DFT results

Q: What does r²SCAN give for cubic SnZn₂ (Fm3̄m)?
A: The DOS within ~0.2 eV of E_F is 0.240 states/eV per atom and the ⟨v_F⟩ is 11.77 10⁵ m/s.

Task: estimate the r²SCAN result for Zr8Pd3In (P4/mmm).
Answer: G 42.9 GPa, E-modulus 115 GPa, transverse contraction ratio 0.34, volumetric mass density 7.77 g cm⁻³, bulk modulus of elasticity 119 GPa and universal elastic anisotropy index 1.6